First-principles data

optPBE-vdW run on Tl₂SCl₆ (No. 225) finished: formation energy = -0.78 eV/atom
DFT (r2SCAN) run on SnS2 (Pna21) finished: formation energy = -0.42 eV/atom [measured: SnS2 (P-3m1): formation enthalpy -167 kJ/mol (298 K)]
DFT (r2SCAN) run on Co₃PtAl₄ (No. 123) finished: formation energy = -0.68 eV/atom
DFT (r2SCAN) run on V₆Zn₂C (No. 189) finished: formation energy = -0.17 eV/atom
SCAN run on ScZrRu₂ (No. 225) (remark: doubtful: it includes the strain energy of another functional's geometry) finished: formation energy = -0.74 eV/atom
r2SCAN+rVV10, corrected for spin-orbit coupling run on LaAgSb₂ (No. 129) finished: formation energy = -0.86 eV/atom
WC run on FeCoPt2 (Pmmm) (remark: doubtful: it includes the strain energy of another functional's geometry) finished: formation energy = -0.13 eV/atom
DFT-PBEsol run on NbMo₂Pt₂Al₆ (No. 8) finished: formation energy = -0.35 eV/atom
DFT (r2SCAN) run on GaSi₃N₅ (No. 6) finished: formation energy = -1.09 eV/atom
DFT (r2SCAN) run on KAlAs₂O₇ (No. 2) finished: formation energy = -1.98 eV/atom
r2SCAN+U run on Ra₃NpO₆ (No. 12) finished: formation energy = -3.07 eV/atom
DFT-PBEsol run on SrTiN₂ (No. 122) finished: formation energy = -1.37 eV/atom
DFT (r2SCAN) run on Sr₂Y₂O₅ (No. 164) finished: formation energy = -3.32 eV/atom
r2SCAN+rVV10 run on Nb₃Te₅ (No. 1) finished: formation energy = -0.51 eV/atom
r2SCAN+SOC run on Ta3Ru (Fm-3m) finished: formation energy = -0.24 eV/atom
r2SCAN+D3(BJ) run on Ga₅P₂As₃ (No. 44) (remark: doubtful: it includes the strain energy of another functional's geometry) finished: formation energy = -0.46 eV/atom
hybrid DFT (HSE06) run on Sr₄SSe₃ (No. 166) finished: formation energy = -2.28 eV/atom
DFT (r2SCAN) run on Pa₂BeB₁₀ (No. 55) finished: formation energy = -0.52 eV/atom
r2SCAN+U run on double perovskite Ca₂FeOsO₆ finished: formation energy = -2.31 eV/atom
RPA@r2SCAN run on SiGe (No. 51) finished: formation energy = 0.00 eV/atom
DFT (r2SCAN) run on NaBa₃RhO₆ (No. 167) finished: formation energy = -2.20 eV/atom
DFT (r2SCAN) run on Mo₂Ga₂C (No. 194) finished: formation energy = -0.15 eV/atom
DFT (r2SCAN) run on Mo2TcB2 (P4/mbm) finished: formation energy = -0.39 eV/atom
DFT-PBEsol run on Ca2HgZnSe4 (R3m) finished: formation energy = -1.02 eV/atom
r2SCAN+U run on BaYNiO₄ (No. 11) finished: formation energy = -2.54 eV/atom
DFT (r2SCAN) run on Zr2NbMn9 (R-3m) finished: formation energy = 0.02 eV/atom
DFT (r2SCAN) run on Pr₃Ni₃Sb₄ (No. 220) finished: formation energy = -0.86 eV/atom
r2SCAN+U run on Ca2CoRhO6 (P-1) finished: formation energy = -1.94 eV/atom
r2SCAN+rVV10 run on BaGaSb₃ (No. 9) finished: formation energy = -0.51 eV/atom
r2SCAN+U run on Cs₂InV₂F₇ (No. 139) finished: formation energy = -2.80 eV/atom
r2SCAN+rVV10 run on C6H14N4O8S2 (Cc) finished: formation energy = -0.66 eV/atom
DFT (r2SCAN) run on Zr₂RhIn (No. 123) finished: formation energy = -0.57 eV/atom